crystal	symmetry	case	theory	remark	result
RbAlP	C2/m	on the lattice of RbInP	SCAN	-	theoretical Eg^dir 1.197 eV
InScAl3N5	R3m	[0001] axis strained uniaxially by +1.2%	HSE12	-	theoretical Eg^dir 3.036 eV; strain-induced change in total energy 1.906 meV/atom; stress along the uniaxial loading direction (positive for tension) 4.222 GPa
C8H14O4	P1	-0.5% biaxial strain in the (010) plane	HSE06+D3(BJ)	doubtful: the cell may not be fully relaxed	theoretical Eg^dir 6.892 eV; directional harmonic mean hole mass ⟨1/mh*⟩⁻¹ 3.189 m_e
OsRuP4	P2/m	constrained to the OsRuAs4 lattice	r²SCANh	-	theoretical Eg^dir 1.506 eV
Cd4ZnS5	I-4m2	biaxially strained by -0.8% in the (001) plane	hybrid DFT (HSE06)	-	theoretical Eg^dir 2.252 eV; median energy of optical excitations 7.013 eV
Sc2Si4O11	P-1	[100] axis strained uniaxially by +0.8%	evGW@r²SCAN	-	theoretical Eg^dir 8.283 eV
AgBSiO4	I-4	-	evGW0@PBEsol	-	theoretical Eg^dir 5.945 eV
Cd4MgHgSe4Te2	Pmm2	pressurized to 6 GPa	r²SCAN0+SOC	-	theoretical Eg^dir 2.109 eV